DFT results

DFT-r2SCAN gives SrAsF5 (Pbcm) a magnetization M of 0.0 μB/atom.
DFT-HSE06 gives TlAg2CaCl8 (P2/m) a computed VBM–CBM gap of 0.6 eV.
evGW0@r2SCAN gives tetragonal lead titanate (P4mm) a computed VBM–CBM gap of 3.5 eV.
DFT-r2SCAN predicts that Ni7AlGe2 (I4/mmm) has an unscreened Drude plasma energy of 3.51 eV, a minimum unscreened plasma energy over polarizations of 3.31 eV, a position of the lowest plasmon resonance of 17.48 eV, a quasi-static Q_LSPR (−ε1/ε2) at 633 nm of 0.54, an opaque-surface solar absorptance α_sol of 36 % and a visible transmittance T_vis at a film thickness of 10 nm of 29 %.